{"compound": "rhombohedral MgO2V", "space_group": "R-3m", "method": "r2SCAN+U", "theoretical E_g [eV]": 2.42}
{"compound": "monoclinic Ac2NiO6Sn", "space_group": "P2_1/c", "method": "HSE06 hybrid DFT", "theoretical E_g [eV]": 4.34}